r2SCAN run on ScCuAg4 (R3m) (remark: doubtful: the cell and its end members may not have kept one structure) finished: energy of mixing from ScCu5 and ScAg5 in the F-43m structure = 7.842 meV/atom